DFT (r2SCAN) gives the tetragonal CaLa2Ag3(100) surface in P4/mmm (outermost layer a half-occupied layer of Ag, subsurface CaLa2) a half the trace of the surface stress tensor (tensile positive) of 0.5 N/m.
DFT (r2SCAN) predicts that orthorhombic Ba3Pt3Ga8 in Immm has a resistivity × MFP, worst axis of 39.0 ×10⁻¹⁶ Ω m².
DFT (r2SCAN) gives LaYPd2As2 in P-3m1 a 4d orbital population per Pd atom (occupied states) of 9.3, a normalized first moment of the occupied Pd 4d projected density of states about E_F of -3.76 eV, a 4s orbital population per As atom (occupied states) of 1.5, a normalized first moment of the occupied As 4s projected density of states about E_F of -11.79 eV, a 4p orbital population per As atom (occupied states) of 3.8 and a normalized first moment of the occupied As 4p projected density of states about E_F of -3.66 eV.
hybrid DFT (HSE06) gives the trigonal Co3AgCu2(11-20) surface in P3m1 (slab thickness = 5.1 Å) (remark: doubtful: the run may have ended in a false, metastable or unconverged electronic or spin state) a largest atomic spin magnetic moment of 2.235 μ_B.
DFT (PBEsol) gives rhombohedral InAlTe2 in R-3m a Debye temperature from elastic constants of 191.9 K.
DFT (r2SCAN) gives rhombohedral Fe3Co3Si2 in R3m a mean Bader effective charge Q_B of Fe of 0.23 e, a mean Bader effective charge Q_B of Co of -0.29 e and a mean Bader effective charge Q_B of Si of 0.09 e.
r²SCAN+rVV10 gives monoclinic HgSc2Se2Te2 in C2 a volume per atom of 32.5 Å³/atom.
DFT (PBEsol) predicts that trigonal Al2PSb in P3m1 (keeping the Ga2PSb lattice) has an elastic constant C33 of 142.3 GPa, an elastic constant C44 of 26.23 GPa, a ν_VRH of 0.292, a polycrystalline longitudinal elastic wave velocity v_l of 5.694 km/s, a transverse elastic wave velocity in the polycrystal of 3.084 km/s and a Debye temperature from elastic constants of 354.4 K.
r²SCAN with spin–orbit coupling predicts that orthorhombic Rb3NbS4 in Pnma has a SOC-induced valence-band spin splitting of 0.00 meV, a linear-in-k valence-band spin-splitting parameter of 0.00 eV Å, a conduction band spin-splitting energy of 0.00 meV and a linear spin-splitting coefficient of the conduction band of 0.00 eV Å.
DFT (r2SCAN) predicts that rhombohedral LaY2Pd9 in R-3m has a mean Bader effective charge Q_B of La of 1.64 e, a mean Bader effective charge Q_B of Y of 1.74 e and a mean Bader effective charge Q_B of Pd of -0.57 e.
DFT (r2SCAN) gives tetragonal Ta2VFe5B2 in P4/mbm a Fermi-level DOS projected onto Ta 5d orbitals (per eV per Ta atom) of 0.23, a Fermi-level DOS projected onto V 3d orbitals (per eV per V atom) of 0.23, a Fermi-level DOS projected onto Fe 3d orbitals (per eV per Fe atom) of 0.40 and a Fermi-level DOS projected onto B 2p orbitals (per eV per B atom) of 0.075.
r²SCAN with spin–orbit coupling gives C5H11F4N2P in P-1 a r2SCAN band gap with spin-orbit coupling of 4.00 eV.
r²SCAN+rVV10 with HSE06 band edges predicts that O vacancy in PtOF2 in Pca21 (in equilibrium with the phases into which the crystal would decompose) has a formation energy (charge -1, Fermi level at VBM) of 3.96 eV and a formation energy (charge -2, Fermi level at VBM) of 6.59 eV.
DFT (r2SCAN) gives the monoclinic ZnGaTiN3(101) surface in P21 a surface energy σ of 1.42 J m⁻².
r²SCAN with spin–orbit coupling predicts that TlCrVCl6 in P-31c has an orbital contribution to the V magnetic moment with spins oriented along the c axis of -0.026 μ_B and a V orbital magnetic moment (spin quantization axis along [1 −1 0]) of -0.026 μ_B.
DFT (r2SCAN) gives CdZnO2 in Cm a b-axis hole effective mass of 0.59 mₑ, a valence-band hole effective mass at an angle of 4° to a of 4.0 mₑ and a hole effective mass at 4° from the normal to the ab plane of 10 mₑ.
HISS predicts that the rhombohedral Sc4Pt2CuZn(11-20) surface in R-3m (slab thickness = 9.2 Å) has a work function Φ of 3.75 eV.
DFT (r2SCAN) predicts that monoclinic HfZr3Se6 in C2/m has an average Bader volume of Hf of 13.8 Å3, an average Bader volume of Zr of 14.3 Å3 and an average Bader volume of Se of 29.1 Å3.
DFT (r2SCAN) predicts that orthorhombic Sc3HfAs4 in Cmmm has a 3d orbital population per Sc atom (occupied states) of 1.8, a normalized first moment of the occupied Sc 3d projected density of states about E_F of -3.05 eV, a 5d orbital population per Hf atom (occupied states) of 2.9, a 4s orbital population per As atom (occupied states) of 1.6, a normalized first moment of the occupied As 4s projected density of states about E_F of -11.47 eV and a 4p orbital population per As atom (occupied states) of 4.0.
r²SCAN, against HSE06's band edges predicts that phosphorus substituting for sulfur in tetragonal Cu2CdSiS4 in I-42m has a depth of the impurity acceptor level above the top of the valence band of 0.68 eV and an energy separation between the deepest defect level and the nearest band edge of 0.68 eV.
DFT (r2SCAN) predicts that Cu5Sb in C2/m has a N(E) within ~0.2 eV of E_F of 0.243 states/eV per atom.
DFT (r2SCAN) gives cubic SnPo in F-43m an E_f of 0.13 eV atom⁻¹.
r²SCAN+rVV10 gives Ba2SrCaSe4 in P2/m a vibrational contribution to the free energy at 50 K of 21 meV/atom, a vibrational contribution to the free energy at 100 K of 15 meV/atom, a vibrational contribution to the free energy at 200 K of -11 meV/atom, a vibrational contribution to the free energy at 298 K of -49 meV/atom, a vibrational contribution to the free energy at 600 K of -209 meV/atom and a vibrational contribution to the free energy at 1000 K of -480 meV/atom.
DFT (r2SCAN) gives monoclinic ScZr5P6 in C2/m a shear modulus G of 81.5 GPa, an elastic modulus of 204 GPa, a Poisson's ratio σ of 0.25, a ρ_calc of 5.13 g cm⁻³, a K of 135 GPa and an elastic anisotropy (universal index) of 1.1.